With r2SCAN+rVV10, we obtain for Y2SnSe [R-3m] an Y 4d contribution to N(EF) in states per eV per Y atom of 0.29, a Sn 5s contribution to N(EF) in states per eV per Sn atom of 0.001, a Sn 5p contribution to N(EF) in states per eV per Sn atom of 0.32 and a Se 4p contribution to N(EF) in states per eV per Se atom of 0.049.
Calculations on monoclinic C₁₀H₈N₂O₄ [C2/c] with r2SCAN+rVV10 yield a number of electrons in occupied 2p states per N atom of 2.6 and a DOS-weighted average of E − E_VBM over occupied N 2p states of -6.42 eV.
Calculations on C8H16HgMnN12S8 [I-4] with r2SCAN+rVV10 yield an electron effective mass along [001] of 1.6 m0.
Measurements on ZnS (P63mc) find a band gap of 3.85 eV (4H). Measurements on ZnS (phase not stated) find a density of 4.1 g/cm³. With hybrid DFT (HSE06), we obtain for 4H-zinc sulfide a calculated lowest direct bandgap of 3.32 eV, a ρ of 4.05 g/cm³ and an energy above the convex hull of competing phases of -603 meV/atom.
With DFT (PBEsol), we obtain for cubic GaCa₃O [Pm-3m] (-0.8% (001) biaxial strain) (remark: doubtful: the k-mesh, or the interpolation on it, may be too coarse) an atomic volume of 21.1 Å³ per atom.
With SevenNet-0 (machine-learned potential), we obtain for tetragonal RhSrGe₃ [I4mm] a formation enthalpy of -0.60 eV/atom.
With DFT (r2SCAN), we obtain for rhombohedral Pd₃Sr₂O₈ [R-3m] (at 600 kelvin) a κL along a of 10 W/(m·K), a lattice thermal conductivity along the b axis of 10 W/(m·K) and a κ_lat (c axis) of 6.8 W/(m·K).
With DFT (LDA), we obtain for orthorhombic C₂N₂Se₃ [Pnma] (3 GPa) a calculated VBM–CBM gap of 1.39 eV.
With DFT (r2SCAN), we obtain for Aurivillius-phase strontium bismuth tantalate [Cmc2₁] (remark: signs depend on the cell's orientation) a linear EO (Pockels) coefficient r33 of 17.1 pm/V, a linear EO (Pockels) coefficient r23 of 13.4 pm/V, a linear EO (Pockels) coefficient r42 of 12.1 pm/V, a linear EO (Pockels) coefficient r13 of 2.42 pm/V and a linear EO (Pockels) coefficient r51 of -0.87 pm/V.
With DFT (r2SCAN), we obtain for rhombohedral CoMn₃Nb₂ [R-3m] a ρ of 8.881 g/cm³, a mean NN distance of 2.491 Å, a cell length a of 4.672 Å, a unit-cell edge length c of 12.15 Å and an average distance from the Mn site to its 6 nearest neighbors of 2.369 Å.
Calculations on tetragonal BiCa₄S₂I [I4/mmm] with hybrid DFT (HSE06) yield a me* of 0.31 m0.
With DFT (r2SCAN), we obtain for monoclinic Ga₆Mn [P2₁/m] an average Bader charge of Mn of 0.20 e and an average Bader charge of Ga of -0.03 e.